{"compound": "VPd2Zn", "space_group": "P4/mmm", "method": "LDA", "unit cell volume [Å³]": 53.07, "number of atoms in the cell": 4, "volume per atom [Å³]": 13.27}
{"compound": "In2AlN2As", "space_group": "P3m1, No. 156", "method": "PBEsol", "cell volume V [Å³]": 208.1, "number of atoms in the cell": 12}